Calculated properties

Task: estimate the GGA-PBEsol result for the point defect Mo(Ta) in TaGe2 (P3212, #153) (site fraction 1/9).
Answer: D(E) averaged from about 0.4 eV below to about 0.4 eV above EF 0.327 states/eV per atom

Task: estimate the HSEsol result for RhPt2Zn (Cmmm, #65).
Answer: D(E) averaged from about 0.4 eV below to about 0.4 eV above EF 0.537 states/eV per atom